First-principles data

compound & symmetry & functional & result \\
\hline
C8H8INO4S & No. 2 & r²SCAN+rVV10 & mean Bader basin volume (C) 10.0 Å³; mean Bader basin volume (H) 5.2 Å³; mean Bader basin volume (O) 16.9 Å³; mean Bader basin volume (N) 12.6 Å³; mean Bader basin volume (S) 5.4 Å³; mean Bader basin volume (I) 44.1 Å³ \\
Ta7Nb5 & No. 71 & r2SCAN & mean Bader basin volume (Ta) 18.7 Å³; mean Bader basin volume (Nb) 17.2 Å³ \\
YCuZnAl & No. 216 & r2SCAN & mean Bader basin volume (Y) 14.7 Å³; mean Bader basin volume (Cu) 19.0 Å³; mean Bader basin volume (Zn) 19.4 Å³; mean Bader basin volume (Al) 15.7 Å³ \\
LiTl3F4 & No. 31 & r2SCAN & mean Bader basin volume (Li) 3.0 Å³; mean Bader basin volume (Tl) 29.7 Å³; mean Bader basin volume (F) 15.7 Å³ \\
double perovskite Cs2AgInF6 & No. 225 & r2SCAN & mean Bader basin volume (Cs) 32.9 Å³; mean Bader basin volume (Ag) 18.9 Å³; mean Bader basin volume (In) 11.0 Å³; mean Bader basin volume (F) 15.0 Å³ \\
RhPd3Sb2 & No. 12 & r2SCAN & mean Bader basin volume (Rh) 16.0 Å³; mean Bader basin volume (Pd) 17.1 Å³; mean Bader basin volume (Sb) 18.6 Å³ \\
LaPdSb & P63mc & r²SCAN+rVV10 & mean Bader basin volume (La) 22.4 Å³; mean Bader basin volume (Pd) 23.5 Å³; mean Bader basin volume (Sb) 29.5 Å³ \\
τ-Hf2Co21B6 & - & r2SCAN & mean Bader basin volume (Hf) 12.0 Å³; mean Bader basin volume (Co) 10.6 Å³; mean Bader basin volume (B) 7.6 Å³ \\
ordered Mg0.8Zn0.2In & No. 2 & r2SCAN & mean Bader basin volume (Mg) 8.1 Å³; mean Bader basin volume (Zn) 24.5 Å³; mean Bader basin volume (In) 33.1 Å³ \\
Ag2Au3Sn & Cmmm & r2SCAN & mean Bader basin volume (Ag) 16.2 Å³; mean Bader basin volume (Au) 20.1 Å³; mean Bader basin volume (Sn) 17.9 Å³ \\
Mn3WO6 & No. 148 & r²SCAN+U & mean Bader basin volume (Mn) 10.4 Å³; mean Bader basin volume (W) 8.4 Å³; mean Bader basin volume (O) 13.4 Å³ \\
Hf5Sn2C3 & No. 166 & r2SCAN & mean Bader basin volume (Hf) 13.2 Å³; mean Bader basin volume (Sn) 27.5 Å³; mean Bader basin volume (C) 14.2 Å³ \\